cesium cobalt iron sulfide (Cs2CoFeS4) [Fddd, No. 70], at 300 kelvin by r2SCAN+rVV10 (remark: These force constants put the top of the spectrum at 387 cm⁻¹, where frozen waves give 444, so the fit is doubtful) -> phonon thermal conductivity 1.3 W/m·K, isotopically pure κph 1.3 W/m·K, κ_lat (grain size 100 nm) 1.1 W/m·K, thermal diffusivity α (lattice only) 0.96 mm²/s, CV 1.35 MJ/(m³ K), heat-capacity-weighted anharmonic phonon linewidth as a percentage of frequency 3.2
GeSiS3 [C2/m, No. 12] by DFT-HSE06 -> calculated energy gap 2.4 eV
CoPd5 [R32] by DFT-r2SCAN -> magnetic moment 0.6 μB per atom
CsNaCeBr6 [P-31c] by DFT-HSE06 -> calculated direct band gap 2.74 eV, calculated SOC-corrected band gap 2.50 eV, calculated minimum vertical band gap in the presence of SOC 2.50 eV
palladium platinum indium germanide (PdPt4InGe) [P4/mmm, No. 123] by DFT-r2SCAN -> plasma energy 4.90 eV, Fermi-surface rms average of vF 6.64 ×10⁵ m/s, interconnect figure of merit ρλ 14.6 ×10⁻¹⁶ Ω m², plasma frequency along the direction where it is lowest 4.50 eV, maximum plasma frequency 5.09 eV, ρλ along the most favorable axis 13.5 ×10⁻¹⁶ Ω m²
Ca2FeO3Br [P4/nmm, No. 129] by r2SCAN+U+rVV10 -> Vzz at the Fe nucleus 4.87 ×10²¹ V/m², Fe-site field-gradient asymmetry parameter 0.00, Vzz at the Br nucleus -0.87 ×10²¹ V/m², Br-site field-gradient asymmetry parameter 0.00, magnitude of the Br quadrupole coupling constant 6.47 MHz, highest-frequency Br NQR line 3.24 MHz
CuInxGa1−xSe2 (x = 0.125) [I-42d, No. 122], random-alloy phase by DFT-r2SCAN -> volume 22 Å^3/atom
ZrNbTc [I4mm] by DFT-r2SCAN -> calculated energy gap 0.0 eV
platinum zinc germanide (PtZnGe) [F-43m, No. 216] by DFT-r2SCAN -> orbital-resolved DOS at EF for Pt 5d (eV⁻¹ per Pt atom) 0.29, orbital-resolved DOS at EF for Zn 3d (eV⁻¹ per Zn atom) 0.016, orbital-resolved DOS at EF for Ge 4s (eV⁻¹ per Ge atom) 0.088, orbital-resolved DOS at EF for Ge 4p (eV⁻¹ per Ge atom) 0.54
C22H46N6S2 [P-1] by r2SCAN+rVV10 -> ∂Eg/∂p -2.4 meV/GPa, calculated volumetric deformation potential of the energy gap 0.03 eV, calculated hydrostatic deformation potential of the lowest direct gap (dE/d ln V) -0.20 eV, inverse volume compressibility 11.8 GPa
amorphous Sb28Ge24Te26S22 by r2SCAN with HSE06's shift (remark: a learned potential made the glass; this method failed a lab check: Tauc gap, between like materials) -> calculated Tauc gap 0.633 eV
Sr2MgPd2Zn [Ibam] by DFT-r2SCAN -> 450 nm reflectance 47 %, 550 nm reflectance 63 %, 633 nm reflectance 69 %, 650 nm reflectance 71 %